Crystal  Space group  Theory  Result
trigonal CoPdGe  P3m1, #156  MACE-MPA-0 (machine-learned potential)  unit cell volume (Z = 1) 42.18 Å³
tetragonal ZnBeTe2  I-42d, #122  DFT-HSE06  unit cell volume (Z = 4) 407.0 Å³
CsRb2SbF6  R3  r2SCAN+D4  unit cell volume (hexagonal axes, Z = 3) 638.8 Å³
Fe4Co  Fmmm  MEAM (force field)  unit cell volume 232.0 Å³; number of atoms in the cell 20; volume per atom 11.60 Å³
tetragonal In2SbTe  P4/mmm, #123  r2SCAN+rVV10  unit cell volume (Z = 1) 114.0 Å³
rhombohedral NaInO2  R-3m, #166  SevenNet-l3i5 (machine-learned potential)  unit cell volume (hexagonal axes, Z = 3) 155.4 Å³
A15 Mo3Ge  Pm-3n  LAK  unit cell volume 124.9 Å³; number of atoms in the cell 8
monoclinic Ga2TeS4  C2/m, #12  rVV10  unit cell volume (14 atoms) 339.2 Å³
orthorhombic K2CoO3  Cmcm, #63  DFT-r2SCAN  unit cell volume 429.6 Å³; number of formula units Z 4; volume per atom 17.90 Å³
rhombohedral Pb2MgSnTe4  R3m, #160  DFT-r2SCAN  unit cell volume (hexagonal axes, Z = 3) 772.0 Å³
orthorhombic Ag4F3  Amm2, #38  DFT-r2SCAN  unit cell volume 203.4 Å³; number of formula units Z 2; volume per atom 14.53 Å³
tetragonal Fr3ScF6  I4/m, #87  DFT-r2SCAN  unit cell volume 463.1 Å³; number of atoms in the cell 20
GeZrN2  P-6m2  DFT (LDA)  unit cell volume 48.78 Å³; number of formula units Z 1
tetragonal Ga4SnSb2Te  P-4m2, #115  r2SCAN+rVV10  unit cell volume 233.9 Å³; number of atoms in the cell 8
GaTe  R-3m  r2SCAN+D3(BJ)-ATM  unit cell volume (hexagonal axes) 368.0 Å³; number of formula units Z 6; volume per atom 30.66 Å³
tetragonal Co2CuIn7  I4/mmm, #139  r2SCAN+rVV10  unit cell volume 788.0 Å³; number of atoms in the cell 40